Simulation summary

r2SCAN meta-GGA predicts that MnPd₅Sn₃ [P6₃/mcm] has a total magnetic moment per formula unit of 4.11 μB.
DFT (PBE) gives Ca₄InLaMg₄ [P4/m] a total magnetic moment per formula unit of 0.00 μB.